First-principles data

With rev-vdW-DF2, we obtain for Ge$_{2}$BiSbSe$_{5}$ in R3m a unit cell volume (hexagonal axes) of 708.1 Å³, a number of formula units Z of 3 and a volume per atom of 26.23 Å³. With r2SCAN+SOC, we obtain for Ba$_{2}$Zn$_{2}$Al intermetallic in C2/m a unit cell volume (10 atoms) of 303.3 Å³.